First-principles data

Within r²SCAN, CuLa₂OP₂ in C2/m, No. 12 (at a temperature of 300 K) is found to have a κ_lat of 4.7 W/m·K, a k_L (no isotope scattering) of 4.7 W/m·K, a phonon thermal conductivity κ_ph in grains of size 100 nm of 3.1 W/m·K, a phonon thermal diffusivity of 2.5 mm²/s, a volumetric heat capacity at constant volume of 1.87 MJ/(m³ K) and a specific-heat-weighted anharmonic phonon linewidth in percent of frequency of 1.6.

HNaSe in P2₁/m, No. 11 (+2.25% shear deformation between [001] and [010]) was studied in HISS, where its m_e* equals 0.29 m_0.

Within r²SCAN, Sr2ZrF8 in I-42m is found to have a dE_g/dP of 40.5 meV/GPa, a theoretical ∂E_g/∂(ln V) of -3.14 eV, a theoretical logarithmic volume derivative of the minimum direct bandgap of -3.78 eV and a hydrostatic bulk modulus of 77.6 GPa.

Within r²SCAN, CaNi4Ga4 in P42/nmc is found to have a ρ × λ (worst axis) of 12.6 ×10⁻¹⁶ Ω m².

Within HSE06+BSE, IKO₆Pt in P312, No. 149 is found to have an energy of the first bright exciton of 3.241 eV.

Within r²SCAN, Hf4Co5Zn in P4/mmm is found to have a formation energy per atom of -0.33 eV atom⁻¹.

Within r²SCAN, Al₂Bi₂Y₅ in Cmce, No. 64 is found to have a density ρ of 5.96 g cm⁻³, an energy relative to competing phases of -30 meV/atom, a cohesive energy (E_coh) of 4.35 eV atom⁻¹ and an electronic DOS g(E_F) of 0.31 per eV per atom.

Al₂As₃Ga in I4̄m2, No. 119 (-2% uniaxial deformation along [001]) was studied in GGA-PBEsol, where its E(ε) − E(0) equals 2.070 meV/atom and its stress along the uniaxial loading direction (positive for tension) equals -1.407 GPa.

Within PBEsol with the coupling to phonons, CN₃Ti₄ in Pm3̄m, No. 221 is found to have a γ of 10.20 mJ/(mol K²).

Ga₂MnNi₃ in P3̄m1, No. 164 (ε_biax = +1.5% in the (0001) plane, all other strains zero) was studied in SevenNet-0 (machine-learned potential), where its lowest optical-branch frequency at the BZ center (negative for an imaginary mode) equals 63.73 cm-1.

Co₄NiPt₂Rh₂ in C2/m, No. 12 was studied in r²SCAN, where its theoretical E_g equals 0.00 eV.

AlAu₂GaO₄ in P6̄m2, No. 187 was studied in PET-OMAD-S+D3(BJ) (machine-learned potential), where its bulk modulus B equals 185 GPa.